First-principles data

Task: estimate the r2SCAN+U result for Ti3O5F (space group P-1, No. 2).
Answer: net magnetization 0.11 μ_B/atom

Task: estimate the DFT-r2SCAN result for Rb3Ca2H4F3 (space group Immm, No. 71).
Answer: E_hull 1 meV per atom, cohesive energy (E_coh) 3.34 eV/atom and ρ 2.81 g cm⁻³